DFT results

DFT-r2SCAN run on hexagonal Ce2Co12Si7 [P-6] finished: net spin moment = 0.2 Bohr magnetons per atom
r2SCAN+rVV10 run on CsEuZnTe3 [Cmcm] finished: net spin moment = 0.0 Bohr magnetons per atom
r2SCAN+U run on triclinic MnO5ScTi [P-1] finished: net spin moment = 0.0 Bohr magnetons per atom
r2SCAN+rVV10 run on monoclinic Br2Cl4TaTl2 [C2/m] finished: net spin moment = 0.0 Bohr magnetons per atom
r2SCAN+rVV10 run on monoclinic Cd30S16Se16Sn [Cm] finished: net spin moment = 0.0 Bohr magnetons per atom
DFT-r2SCAN run on rhombohedral CuGdSTe [R-3m] finished: net spin moment = 1.7 Bohr magnetons per atom
r2SCAN+rVV10 run on Ta4MoSe10 [Cm] finished: net spin moment = 0.1 Bohr magnetons per atom
r2SCAN+U+rVV10 run on orthorhombic F4H8N2OV [Pna21] finished: net spin moment = 0.1 Bohr magnetons per atom
DFT-r2SCAN run on rhombohedral CuRu3Y2 [R-3m] finished: net spin moment = 0.0 Bohr magnetons per atom
r2SCAN+rVV10 run on trigonal AlBi2In [P3] finished: net spin moment = 0.0 Bohr magnetons per atom
DFT-r2SCAN run on orthorhombic Cu3GaY4 [Pmm2] finished: net spin moment = 0.0 Bohr magnetons per atom
DFT-HSE06 run on triclinic Al3CaLuO7 [P-1] finished: net spin moment = 0.0 Bohr magnetons per atom
DFT-r2SCAN run on tetragonal Ge3Mo4V [I4/mcm] (remark: the magnetic order is undecided) finished: net spin moment = 0.0 Bohr magnetons per atom
DFT-r2SCAN run on orthorhombic Ba2CuO3 [Immm] finished: net spin moment = 0.0 Bohr magnetons per atom
r2SCAN+rVV10 run on Zr3CO4 [C2/m] finished: net spin moment = 0.0 Bohr magnetons per atom
DFT (LDA) run on Li2BaCrO4 [I-42m], spins parallel finished: net spin moment = 0.2 Bohr magnetons per atom
r2SCAN+rVV10 run on trigonal BrClPu [P3m1] finished: net spin moment = 2.0 Bohr magnetons per atom
DFT-r2SCAN run on Sc6CoSe2 [P-62m] finished: net spin moment = 0.0 Bohr magnetons per atom
DFT-r2SCAN run on orthorhombic Mn2Pd6V [Fmmm] finished: net spin moment = 0.0 Bohr magnetons per atom
HSE06+D3 run on trigonal Cu5S4Te [P-3m1] finished: net spin moment = 0.0 Bohr magnetons per atom
r2SCAN+rVV10 run on monoclinic C12H10Cu2N4O8 [P21/c] finished: net spin moment = 0.0 Bohr magnetons per atom
DFT-HSE06 run on orthorhombic CoFe2Ni [F222] finished: net spin moment = 2.2 Bohr magnetons per atom
HSE06+D3 run on monoclinic F8MgMo [P2/c] finished: net spin moment = 0.0 Bohr magnetons per atom
DFT-r2SCAN run on orthorhombic CaSrZn [Pnma] (remark: the magnetic order is undecided) finished: net spin moment = 0.1 Bohr magnetons per atom
DFT-r2SCAN run on LaZnC [C2/m] finished: net spin moment = 0.0 Bohr magnetons per atom
DFT-r2SCAN run on monoclinic As2MnRu [P21/m] finished: net spin moment = 0.0 Bohr magnetons per atom
DFT-r2SCAN run on La8Ti8WTcSb6O48 [P312] (remark: the magnetic order is undecided) finished: net spin moment = 0.0 Bohr magnetons per atom
DFT-r2SCAN run on orthorhombic Al5Au3Y2 [Cmc21] finished: net spin moment = 0.0 Bohr magnetons per atom
DFT-PBEsol run on orthorhombic CoSi2Y [Cmcm], with the lattice vectors of LaCoSi2 finished: net spin moment = 0.1 Bohr magnetons per atom
r2SCAN+U+rVV10 run on tetragonal Cl5CoCsRb2 [I4/mcm] finished: net spin moment = 0.0 Bohr magnetons per atom
DFT-r2SCAN run on orthorhombic LiNiSn [Pnma] finished: net spin moment = 0.0 Bohr magnetons per atom
r2SCAN+rVV10 run on Rb3Na2US6 [C2/m] finished: net spin moment = 0.1 Bohr magnetons per atom